Calculated properties

compound	space group	system	functional	remark	defect formation energy [eV]
YZn₃P₃	No. 194	neutral Zn vacancy (V(Zn)), 4f (1/3, 2/3, z) with z = 0.63, Zn-rich chemical potentials	DFT-r2SCAN	-	1.2
ordered Mg₀.₈Hg₀.₂S	No. 160	neutral S vacancy (V(S)), lattice site 3a (0 0 0.95), μ_S at the S-rich limit	DFT-r2SCAN	-	1.4
NbW	P4/nmm	neutral Nb-on-W antisite, 32-atom cell, W-rich	vdW-DF3-opt2	doubtful: it includes the strain energy of another functional's geometry	0.2
Pt₂Cu₃	No. 6	neutral Pt antisite on the Cu site (Pt(Cu)) (site 1 of 6), 30-atom host supercell, Cu-rich regime	r2SCAN+SOC	doubtful: it includes the strain energy of another functional's geometry	0.2
Mg14GaSn	P-6m2	neutral Ga-on-Mg antisite (next to 2 Ga and 10 Mg), 32-atom cell, from the pure elements	DFT-r2SCAN	-	-0.1
Zn3AsBr2I	Pm	neutral I-on-Br antisite (2-fold site), 28-atom cell, from the pure elements	r2SCAN+D4	-	0.5
YFeIn₅	No. 123	neutral interstitial B (Bᵢ), relative to the pure elements, supercell of 28 atoms	DFT-PBEsol	-	1.8
Au₅Ag₄Zn₄	No. 2	neutral Ag antisite on the Au site (Ag(Au)) (next to 3 Ag, 4 Au and 5 Zn), relative to the pure elements, supercell of 26 atoms	DFT-HSE06	doubtful: it includes the strain energy of another functional's geometry	0.2
YZr₃N₄	No. 65	neutral N vacancy (V(N)) (next to 2 Y and 4 Zr), relative to the pure elements, supercell of 32 atoms	r2SCAN+SOC	-	4.1
SrYGa	No. 129	neutral Sr vacancy (V(Sr)), relative to the pure elements, supercell of 24 atoms	DFT-r2SCAN	-	2.3
NiAu₂In	No. 123	neutral Ni antisite on the In site (Ni(In)), relative to the pure elements, supercell of 32 atoms	optPBE-vdW	doubtful: it includes the strain energy of another functional's geometry	0.2
NdRh2P2	P4/nmm	neutral Rh vacancy, site 2a at 0.75 0.25 0, Rh-rich	DFT-r2SCAN	-	1.6
MgRuCo₂C	No. 123	neutral Mg antisite on the Co site (Mg(Co)), relative to the pure elements, supercell of 30 atoms	MACE-MPA-0 (machine-learned potential)	-	0.3
β′-MoO3	P21/c	neutral Mo vacancy, site 4e at 0.46 0.53 0.71, Mo-rich	DFT-r2SCAN	-	11.5
Mo3Po2S4	Cmcm	neutral S vacancy, S-rich	HSE06+D3	-	3.3
T-La₂CuO₄	No. 139	neutral O vacancy (V(O)), 4c site (0, 0.5, 0), under O-rich conditions	DFT-r2SCAN	Another defect let the crystal relax to a form that is 3 meV per atom lower, so the crystal is unstable at 0 K, and these numbers are for the undistorted form	3.1
EuCuSb	No. 194	neutral Sb antisite on the Cu site (Sb(Cu)), relative to the pure elements, supercell of 24 atoms	DFT-HSE06	doubtful: it includes the strain energy of another functional's geometry	2.0
tetragonal Mo5Si3	I4/mcm	neutral Mo vacancy, site 4b at 0 0.5 0.25, Mo-rich	DFT-r2SCAN	-	1.3
CaPdBi₂	No. 129	neutral Ca vacancy (V(Ca)), Ca-rich growth conditions	DFT-r2SCAN	-	2.8
Ca₂Au₂PSb	No. 156	neutral Ca vacancy (V(Ca)) (site 1 of 2), relative to the pure elements, supercell of 24 atoms	DFT-HSE06	doubtful: it includes the strain energy of another functional's geometry	3.3
MgScGa	P31m	neutral Sc vacancy, 27-atom cell, from the pure elements	DFT-r2SCAN	-	2.8
Sr₂Ca₆IrPd	No. 225	neutral Sr antisite on the Ca site (Sr(Ca)), relative to the pure elements, supercell of 40 atoms	PET-OMAD-S (machine-learned potential)	-	0.2
Zr12InAl3	P4/mmm	neutral Zr vacancy (site 3 of 5), 32-atom cell, from the pure elements	DFT-r2SCAN	-	2.1
CdHgSSe	No. 8	neutral S vacancy (V(S)) (site 2 of 4), relative to the pure elements, supercell of 32 atoms	DFT-r2SCAN	-	1.6